DFT results

HSE03 run on MgAuCuSn (F-43m) finished: lowest ω_opt(Γ) (< 0 if imaginary) = 66.69 cm-1
r²SCAN run on Mg2CdO3 (I4/mmm) finished: lowest ω_opt(Γ) (< 0 if imaginary) = 139.5 cm-1
r²SCAN run on SrInClBr2 (P2_1/m), +2.4% biaxial strain in the (001) plane, other dimensions held finished: lowest ω_opt(Γ) (< 0 if imaginary) = 26.20 cm-1, ⟨ε∞⟩ = 3.372, direction-averaged n(0) = 1.836
GGA-PBEsol run on In4GaP4Bi (Imm2) finished: lowest ω_opt(Γ) (< 0 if imaginary) = 16.39 cm-1
r²SCAN run on pyrochlore Lu2V2O7 (Fd-3m), at 12 GPa finished: lowest ω_opt(Γ) (< 0 if imaginary) = 45.10 cm-1
GGA-PBEsol run on V3Cr5 (P4/mmm) finished: lowest ω_opt(Γ) (< 0 if imaginary) = 85.04 cm-1
r²SCAN run on SnGeSi6 (Pmm2), at 2 GPa finished: lowest ω_opt(Γ) (< 0 if imaginary) = 75.54 cm-1
HSE run on TiRhCu2 (P4/mmm) finished: lowest ω_opt(Γ) (< 0 if imaginary) = 156.1 cm-1
r²SCAN run on GdAuZn2Ga (I-4m2) finished: lowest ω_opt(Γ) (< 0 if imaginary) = 50.51 cm-1
r²SCAN run on NbRuCu4 (F-43m) finished: lowest ω_opt(Γ) (< 0 if imaginary) = 110.8 cm-1
PET-MAD-S 1.6 (machine-learned potential) run on Hg3ZnTe4 (I-42m) finished: lowest ω_opt(Γ) (< 0 if imaginary) = 26.86 cm-1
rVV10 run on FePdP (P4/nmm) finished: lowest ω_opt(Γ) (< 0 if imaginary) = 57.87 cm-1
rVV10 run on Sb2Se2Te (R-3m), -3% uniaxial strain along [11-20] finished: lowest ω_opt(Γ) (< 0 if imaginary) = 38.02 cm-1
PBEsol+D4 run on BrCl (bromine(I) chloride) (Cmcm) (remark: doubtful: it relaxed to a cell whose proportions differ from the given one's by over 8%) finished: lowest ω_opt(Γ) (< 0 if imaginary) = 45.92 cm-1
HSE run on CaLa2Zn (P4/mmm), +0.8% biaxial strain in the (100) plane finished: lowest ω_opt(Γ) (< 0 if imaginary) = 77.22 cm-1
PET-OMat-S (machine-learned potential) run on Ta3Nb4 (I4/mmm) finished: lowest ω_opt(Γ) (< 0 if imaginary) = 27.22 cm-1
GGA-PBEsol run on Sn7Si (R3m), -0.75% biaxial strain in the (11-20) plane finished: lowest ω_opt(Γ) (< 0 if imaginary) = 28.13 cm-1
r²SCAN run on BiTe2 (C2/m) finished: lowest ω_opt(Γ) (< 0 if imaginary) = 27.75 cm-1
GGA-PBEsol run on TiAl3-type TaNi3, +2.4% biaxial strain in the (100) plane finished: lowest ω_opt(Γ) (< 0 if imaginary) = 153.9 cm-1
r²SCAN run on TiPd2 (I4/mmm), -1% uniaxial strain along [001] finished: lowest ω_opt(Γ) (< 0 if imaginary) = 139.5 cm-1
MACE-MPA-0 (machine-learned potential) run on YZnAsO (R-3m) finished: lowest ω_opt(Γ) (< 0 if imaginary) = 72.80 cm-1
Stillinger-Weber (force field) run on Cd5SSeTe3 (R3m), +1.6% uniaxial strain along [0001], other dimensions held finished: lowest ω_opt(Γ) (< 0 if imaginary) = 33.10 cm-1
HSE run on WRhAl (P3_112) finished: lowest ω_opt(Γ) (< 0 if imaginary) = 87.10 cm-1
r²SCAN run on Rb2NaLiZn2O4 (Cm) finished: lowest ω_opt(Γ) (< 0 if imaginary) = 53.20 cm-1, ⟨ε∞⟩ = 3.278, direction-averaged n(0) = 1.810
PET-MAD-S 1.6 (machine-learned potential) run on Li3Sc3Ag3Al2Ga (Imm2), -0.5% biaxial strain in the (001) plane finished: lowest ω_opt(Γ) (< 0 if imaginary) = 61.05 cm-1
GGA-PBEsol run on CrCo2B4 (Immm) finished: lowest ω_opt(Γ) (< 0 if imaginary) = 192.9 cm-1
HSE run on NaLi2MoF6 (R-3), +3% uniaxial strain along [0001], other dimensions held finished: lowest ω_opt(Γ) (< 0 if imaginary) = 93.35 cm-1
rigid-ion Morse (force field) run on Mg3Zn2O5 (C2/m), +1.5% biaxial strain in the (010) plane finished: lowest ω_opt(Γ) (< 0 if imaginary) = 141.8 cm-1
GGA-PBEsol run on HfTiSn2C4 (P3m1) finished: lowest ω_opt(Γ) (< 0 if imaginary) = 59.16 cm-1
r²SCAN run on KBiO2 (C2/c), +3% biaxial strain in the (010) plane finished: lowest ω_opt(Γ) (< 0 if imaginary) = 68.10 cm-1, ⟨ε∞⟩ = 3.924, direction-averaged n(0) = 1.981
GGA-PBEsol run on CaNiN (calcium nickel nitride) (P4_2/mmc) finished: lowest ω_opt(Γ) (< 0 if imaginary) = 119.3 cm-1
r²SCAN run on Be5MgS4Te2 (P3m1) finished: lowest ω_opt(Γ) (< 0 if imaginary) = 50.37 cm-1